Computed values

Task: estimate the r²SCAN+U result for GaVO2 (space group C2/m).
Answer: log moment slope with log volume 0.45 and hydrostatic bulk modulus 128 GPa

Task: estimate the DFT-r2SCAN result for Co8Cu (space group I4/mmm).
Answer: log moment slope with log volume 0.44 and hydrostatic bulk modulus 203 GPa